crystal & space group & functional & volume of the conventional unit cell (28 atoms) [Å³] & volume per atom [Å³] \\
\hline
C₂H₈ClNOSi & P1̄, No. 2 & r²SCAN+rVV10 & 291.5 & 10.41 \\